Calculated properties

[HSE06] glassy Hf16.67Si16.67O66.67, Te_{Hf} defect, mean over sites (remark: this method missed its lab check; a learned potential made the glass; only 1 of 6 sites gave a value): vertical charge transition level above the VBM, charge 0 to -1 = 6.00 eV, vertical CTL (0 → -1) depth from the CBM = -0.07 eV